First-principles data

According to r2SCAN meta-GGA, monoclinic gallium metaphosphate (space group #9) (remark: signs depend on the cell's orientation) has a piezo coefficient d31 of 0.4 pC/N, a piezo coefficient d32 of -0.8 pC/N, a piezo coefficient d33 of 1.2 pC/N and a piezo coefficient d35 of 1.6 pC/N.